Computed values

Calculations on C8H11N7O5 (P-1) with r2SCAN+rVV10 shifted to the HSE06 gap yield a zero-frequency electronic refractive index of 1.75, an ε$_∞$ of 3.06, a real refractive index (589 nm) of 1.80, a birefringence Δn at long wavelengths of 0.400, a birefringence at 589 nm of 0.462 and a reciprocal dispersive power of 18. With r2SCAN+U shifted to the HSE06 gap, we obtain for Ni$_2$Ba$_2$KF$_9$ (No. 160) a zero-frequency electronic refractive index of 1.56, an ε$_∞$ of 2.43, a real refractive index (589 nm) of 1.57, a birefringence Δn at long wavelengths of 0.002, a birefringence at 589 nm of 0.002 and a reciprocal dispersive power of 79. Calculations on CeCuSbH (P3m1) with r2SCAN shifted to the HSE06 gap yield a zero-frequency electronic refractive index of 4.00, an ε$_∞$ of 16.0, a real refractive index (589 nm) of 4.82, a birefringence Δn at long wavelengths of 0.059, a birefringence at 589 nm of 0.336 and a threshold energy for direct absorption of 1 per micrometer of 1.26 eV. Calculations on K$_3$CrAs$_2$O$_8$ (No. 164) with r2SCAN+U shifted to the HSE06 gap yield a zero-frequency electronic refractive index of 1.74, an ε$_∞$ of 3.04, a real refractive index (589 nm) of 1.77, a birefringence Δn at long wavelengths of 0.006, a birefringence at 589 nm of 0.006 and a reciprocal dispersive power of 37.